{"compound": "LiGeI₃", "space_group": "Cmc2₁, No. 36", "method": "HSE06+D3", "volume of the unit cell [Å³]": 619.8, "number of atoms in the cell": 20, "volume per atom [Å³]": 30.99}
{"compound": "In₂GaAlAs₄", "space_group": "R3m, No. 160", "method": "PBE", "unit cell volume (hexagonal axes) [Å³]": 637.5, "number of formula units Z": 3, "volume per atom [Å³]": 26.56}